Simulation summary

Formula & Space group & Theory & Result \\
\hline
Cs2PaW3O12 & R-3m, no. 166 & DFT-r2SCAN & states at Fermi level with spin-orbit coupling 0.35 per eV per atom \\
Hf2FeNiIr2Al2 & P-4m2 & DFT-r2SCAN & states at Fermi level with spin-orbit coupling 0.35 per eV per atom; cohesive energy with spin-orbit coupling 5.93 eV/atom \\
Mg15Hf & P-6m2, no. 187 & DFT-r2SCAN & states at Fermi level with spin-orbit coupling 0.45 per eV per atom; cohesive energy with spin-orbit coupling 1.94 eV/atom \\
La3Ce2PuN6 & C2/m & DFT-r2SCAN & states at Fermi level with spin-orbit coupling 0.56 per eV per atom \\
Hf2Pt9Sb & P4/mmm, no. 123 & DFT-r2SCAN & states at Fermi level with spin-orbit coupling 0.30 per eV per atom \\
YAu2Ga4 & Pnma, no. 62 & DFT-r2SCAN & states at Fermi level with spin-orbit coupling 0.25 per eV per atom \\
Pd23Pt6Sb & I4/mmm, no. 139 & DFT-r2SCAN & states at Fermi level with spin-orbit coupling 1.39 per eV per atom \\
MgPdPtAl & F-43m & DFT-r2SCAN & states at Fermi level with spin-orbit coupling 0.36 per eV per atom \\
Ca2HfTaN4 & P2/m, no. 10 & DFT-r2SCAN & states at Fermi level with spin-orbit coupling 0.19 per eV per atom; cohesive energy with spin-orbit coupling 6.24 eV/atom \\
Ag6Au2Zn & C2/m & DFT-r2SCAN & states at Fermi level with spin-orbit coupling 0.26 per eV per atom \\
MoPd12Au3 & P4/mmm & DFT-r2SCAN & states at Fermi level with spin-orbit coupling 0.92 per eV per atom \\
SrAu5 & P6/mmm, no. 191 & DFT-r2SCAN & states at Fermi level with spin-orbit coupling 0.35 per eV per atom \\
La2YTe4 & I-42d & r²SCAN+rVV10 & states at Fermi level with spin-orbit coupling 0.80 per eV per atom \\
AuSi & C2/m, no. 12 & DFT-r2SCAN & states at Fermi level with spin-orbit coupling 0.08 per eV per atom \\
Pa2MgIr2 & P4/mbm & DFT-r2SCAN & states at Fermi level with spin-orbit coupling 1.07 per eV per atom \\
Pd5Pt4Ge4 & I4/m, no. 87 & DFT-r2SCAN & states at Fermi level with spin-orbit coupling 0.28 per eV per atom \\
Y2SbAs & P63/mmc & r²SCAN+rVV10 & states at Fermi level with spin-orbit coupling 0.15 per eV per atom \\
Y3Ag4Sn2Si2 & Immm & DFT-r2SCAN & states at Fermi level with spin-orbit coupling 0.23 per eV per atom \\
Co5RhPt2 & I4mm, no. 107 & DFT-r2SCAN & states at Fermi level with spin-orbit coupling 0.59 per eV per atom; cohesive energy with spin-orbit coupling 4.90 eV/atom \\
BaPt2Sn & Pnma & DFT-r2SCAN & states at Fermi level with spin-orbit coupling 0.51 per eV per atom \\
W2Ir3Zn & P4/mmm & DFT-r2SCAN & states at Fermi level with spin-orbit coupling 0.45 per eV per atom; cohesive energy with spin-orbit coupling 6.28 eV/atom \\
BiSc6Se5 & C2/m & DFT-r2SCAN & states at Fermi level with spin-orbit coupling 0.54 per eV per atom \\
Sr2IrN & I-42d, no. 122 & r²SCAN+rVV10 & states at Fermi level with spin-orbit coupling 0.46 per eV per atom \\
BiMnO4 & I41/amd & r²SCAN+U & states at Fermi level with spin-orbit coupling 0.008 per eV per atom \\
Ti5NbBi2 & I4/mmm, no. 139 & DFT-r2SCAN & states at Fermi level with spin-orbit coupling 0.88 per eV per atom \\
Ca2Ir4ZnAs3 & P-4m2, no. 115 & DFT-r2SCAN & states at Fermi level with spin-orbit coupling 0.44 per eV per atom \\
La2PdPt4Sb3 & P-4m2, no. 115 & DFT-r2SCAN & states at Fermi level with spin-orbit coupling 0.46 per eV per atom \\
Ca3Pd12Bi & P4/mmm, no. 123 & DFT-r2SCAN & states at Fermi level with spin-orbit coupling 0.60 per eV per atom \\
Ti2Ir2GaAl & P-6m2, no. 187 & DFT-r2SCAN & states at Fermi level with spin-orbit coupling 0.40 per eV per atom \\
La2Au2Ga3 & C2/m & DFT-r2SCAN & states at Fermi level with spin-orbit coupling 0.56 per eV per atom \\
LaAuTe & P4/nmm, no. 129 & r²SCAN+rVV10 & states at Fermi level with spin-orbit coupling 0.07 per eV per atom \\
MgTa4Rh5 & P4/mmm, no. 123 & DFT-r2SCAN & states at Fermi level with spin-orbit coupling 0.78 per eV per atom; cohesive energy with spin-orbit coupling 6.32 eV/atom \\